DFT results

| formula | symmetry | method | result |
|---|---|---|---|
| Sn2Ge7Si3 | P3m1 | optB88-vdW | volume 25.1 Å3/atom |
| tetragonal Ba<sub>2</sub>Sr<sub>4</sub>Bi<sub>3</sub>F<sub>2</sub> | I4/mmm | r²SCAN+rVV10 | density of states at the Fermi level 0.46 per eV per atom |
| trigonal SnTi<sub>3</sub>C<sub>2</sub>Se<sub>2</sub> | P3m1 | DFT (r2SCAN) | volume 15.6 Å3/atom |
| tetragonal Cu<sub>4</sub>InAu<sub>3</sub>Sn<sub>4</sub> | I-42m | DFT (LDA) | calculated VBM–CBM gap 0.00 eV |